DFT results

Calculations on Ba$_{4}$LaMg$_{5}$ (P4/mmm) with r2SCAN yield a Drude plasma energy ħΩ_p of 3.10 eV, a v$_{F}$,rms of 4.36 ×10⁵ m/s, a product of resistivity and mean free path of 23.1 ×10⁻¹⁶ Ω m², a minimum plasma energy ħω_p of 2.66 eV, an ω$_{p}$,max of 3.30 eV and a ρ × λ (best axis) of 20.6 ×10⁻¹⁶ Ω m².
Calculations on Sr$_{2}$Pt$_{3}$Zn (P6$_{3}$/mmc) with r2SCAN yield a Drude plasma energy ħΩ_p of 3.62 eV, a v$_{F}$,rms of 4.55 ×10⁵ m/s, a product of resistivity and mean free path of 19.5 ×10⁻¹⁶ Ω m², a minimum plasma energy ħω_p of 3.55 eV, an ω$_{p}$,max of 3.75 eV and a ρ × λ (best axis) of 17.7 ×10⁻¹⁶ Ω m².
With r2SCAN, we obtain for YRhSi$_{3}$ (Cmmm) a Drude plasma energy ħΩ_p of 3.91 eV, a v$_{F}$,rms of 4.91 ×10⁵ m/s, a product of resistivity and mean free path of 17.6 ×10⁻¹⁶ Ω m², a minimum plasma energy ħω_p of 2.71 eV, an ω$_{p}$,max of 4.53 eV and a ρ × λ (best axis) of 13.7 ×10⁻¹⁶ Ω m².
With r2SCAN, we obtain for CaLaSn (P4/nmm) a Drude plasma energy ħΩ_p of 1.72 eV, a v$_{F}$,rms of 3.15 ×10⁵ m/s, a product of resistivity and mean free path of 57.2 ×10⁻¹⁶ Ω m², a minimum plasma energy ħω_p of 1.60 eV, an ω$_{p}$,max of 1.92 eV and a ρ × λ (best axis) of 42.4 ×10⁻¹⁶ Ω m².
With r2SCAN, we obtain for FeIr (Pm$\bar{3}$m) a Drude plasma energy ħΩ_p of 2.11 eV, a v$_{F}$,rms of 3.05 ×10⁵ m/s and a product of resistivity and mean free path of 39.8 ×10⁻¹⁶ Ω m².
With r2SCAN, we obtain for PdPt$_{4}$Zn$_{2}$ (R$\bar{3}$m) a Drude plasma energy ħΩ_p of 6.43 eV, a v$_{F}$,rms of 6.51 ×10⁵ m/s, a product of resistivity and mean free path of 8.51 ×10⁻¹⁶ Ω m², a minimum plasma energy ħω_p of 3.41 eV, an ω$_{p}$,max of 7.50 eV and a ρ × λ (best axis) of 6.26 ×10⁻¹⁶ Ω m².
With r2SCAN, we obtain for HfZrNiP (P2$_{1}$/m) a Drude plasma energy ħΩ_p of 3.27 eV, a v$_{F}$,rms of 3.27 ×10⁵ m/s, a product of resistivity and mean free path of 16.5 ×10⁻¹⁶ Ω m², a minimum plasma energy ħω_p of 2.04 eV, an ω$_{p}$,max of 4.50 eV and a ρ × λ (best axis) of 9.62 ×10⁻¹⁶ Ω m².
With r2SCAN, we obtain for Y$_{2}$MgRh$_{4}$P$_{3}$ (P$\bar{4}$m2) a Drude plasma energy ħΩ_p of 3.18 eV, a v$_{F}$,rms of 4.18 ×10⁵ m/s, a product of resistivity and mean free path of 21.1 ×10⁻¹⁶ Ω m², a minimum plasma energy ħω_p of 2.91 eV, an ω$_{p}$,max of 3.31 eV and a ρ × λ (best axis) of 19.6 ×10⁻¹⁶ Ω m².